{"compound": "C14H20CuN10O8", "space_group": "P-1", "method": "r2SCAN+rVV10", "depth of the opposite-spin VBM below the overall VBM [eV]": 0.05, "width of the fully spin-polarized energy window above the CBM [eV]": 1.87}
{"compound": "K5PaF9", "space_group": "Cmc21", "method": "r2SCAN", "depth of the opposite-spin VBM below the overall VBM [eV]": 4.84, "width of the fully spin-polarized energy window above the CBM [eV]": 0.53}